We ran MACE-MPA-0 (machine-learned potential) on MgZnSn4O10 (space group Amm2) and found that its unit cell volume is 431.1 Å³ and its number of formula units Z is 2.
We ran DFT-r2SCAN on Sc5SbAs4 (space group #71) and found that its unit cell volume is 429.8 Å³, its number of formula units Z is 2 and its volume per atom is 21.49 Å³.
We ran WC on Hf2TiGeO8 (space group #47) and found that its unit cell volume is 134.6 Å³, its number of atoms in the cell is 12 and its volume per atom is 11.22 Å³.
We ran DFT-PBE on layered LiTiS2 (space group P-3m1) and found that its unit cell volume is 63.57 Å³, its number of formula units Z is 1 and its volume per atom is 15.89 Å³.
We ran AM05 on Al4BP5 (space group #119) and found that its unit cell volume is 375.5 Å³, its number of atoms in the cell is 20 and its volume per atom is 18.78 Å³.
When Mg2ZnP2 (space group Pbcn) is calculated with DFT-r2SCAN, the unit cell volume is 383.6 Å³, the number of atoms in the cell is 20 and the volume per atom is 19.18 Å³.
When the Y-Pd-In-Al compound Y3Pd3InAl2 (space group #38) is calculated with r2SCAN+rVV10, the unit cell volume is 365.6 Å³ and the number of formula units Z is 2.
We ran DFT-PBEsol on Pb2GeSi7 (space group #44) and found that its unit cell volume is 470.9 Å³, its number of atoms in the cell is 20 and its volume per atom is 23.55 Å³.
When PbGe3O8 (space group #65) is calculated with MACE-MPA-0 (machine-learned potential), the unit cell volume is 261.6 Å³ and the number of atoms in the cell is 24.
We ran DFT-r2SCAN on the Ba-Sr compound Ba6Sr7 (space group #166) and found that its unit cell volume (hexagonal axes, Z = 3) is 2534 Å³.
We ran DFT-PBEsol on the Ti-Nb-Co-Ag compound TiNb2Co4Ag (space group #12) and found that its unit cell volume is 213.3 Å³, its number of formula units Z is 2 and its volume per atom is 13.33 Å³.
We ran r2SCAN+rVV10 on K3NaSn4O6 (space group R3) and found that its unit cell volume (hexagonal axes, 42 atoms) is 812.3 Å³.
When Sn3GeC2 (space group #44) is calculated with PET-MAD-S 1.6 (machine-learned potential), the unit cell volume is 258.3 Å³, the number of atoms in the cell is 12 and the volume per atom is 21.52 Å³.
We ran DFT-r2SCAN on Sc4W2Al3C3 (scandium tungsten aluminum carbide) (space group #15) and found that its unit cell volume is 741.1 Å³ and its number of atoms in the cell is 48.
When moissanite-6H (silicon carbide) is calculated with DFT-r2SCAN, the unit cell volume is 123.9 Å³ and the number of atoms in the cell is 12.
When CsSnBi (space group Cmc21) is calculated with DFT-r2SCAN, the unit cell volume (Z = 4) is 496.4 Å³.
When Mg2CdZnTe4 (magnesium cadmium zinc telluride) (space group #160) is calculated with PET-OMAD-S (machine-learned potential), the unit cell volume (hexagonal axes) is 607.3 Å³ and the number of formula units Z is 3.
We ran DFT-PBEsol on Ca4SSe3 (space group #166) and found that its unit cell volume (hexagonal axes, 24 atoms) is 590.4 Å³.
When HfSSe (space group #186) is calculated with r2SCAN+rVV10, the unit cell volume is 143.9 Å³ and the number of formula units Z is 2.
We ran rev-vdW-DF2 on Ba2N (dibarium nitride) (space group #166) and found that its unit cell volume (hexagonal axes) is 305.6 Å³ and its number of formula units Z is 3.
When Cs2Sn2Se3 (cesium tin selenide) (space group #2) is calculated with r2SCAN+rVV10, the unit cell volume (Z = 1) is 266.8 Å³.
We ran r2SCAN+rVV10 on SiTe2 (space group P21/c) and found that its unit cell volume (48 atoms) is 1706 Å³ and its volume per atom is 35.54 Å³.
We ran DFT-r2SCAN on double perovskite strontium aluminum tantalate and found that its unit cell volume is 472.0 Å³ and its number of formula units Z is 4.
We ran SevenNet-l3i5+D3(BJ) (machine-learned potential) on ZnSiO3 (zinc metasilicate) (space group #8) and found that its unit cell volume (Z = 4) is 200.2 Å³.
We ran DFT-PBE on the Ni-Ga compound NiGa2 (space group #225) and found that its unit cell volume is 185.8 Å³ and its number of atoms in the cell is 12.
We ran PET-OMAD-S+D3(BJ) (machine-learned potential) on Hf2Zr2S5Se3 (space group #8) and found that its unit cell volume is 511.0 Å³ and its number of atoms in the cell is 24.
When ScSi (scandium monosilicide) (space group #62) is calculated with r2SCAN-L, the unit cell volume is 143.4 Å³ and the number of atoms in the cell is 8.
We ran DFT-r2SCAN on Na2W3Mo3S6 (space group P-6) and found that its unit cell volume is 274.4 Å³, its number of formula units Z is 1 and its volume per atom is 19.60 Å³.
When Ca4N2Se (space group #63) is calculated with DFT-PBEsol, the unit cell volume (Z = 4) is 540.6 Å³.
We ran DFT-HSE06 on LiHgSeBr (space group #25) and found that its unit cell volume (Z = 3) is 333.8 Å³.
When SnBr2 (tin(II) bromide) (space group #15) is calculated with DFT-r2SCAN, the unit cell volume is 507.0 Å³ and the number of formula units Z is 4.
When WMo (space group Cmmm) is calculated with DFT-r2SCAN, the unit cell volume (4 atoms) is 63.12 Å³.